First-principles data

Crystal; Symmetry; System; Theory; Remark; Result
YB12; Fm-3m; dilute V solute on Y's site; r2SCAN; -; "dissolution energy at saturation 2.81 eV; solute relaxation volume -5.2 Å³ per solute atom; solute magnetic moment 1.1 Bohr magnetons"
C3NTi4; #221; dilute Si dopant; r2SCAN; it replaces Ti; "dissolution energy at saturation 2.88 eV; solute relaxation volume -3.1 Å³ per solute atom"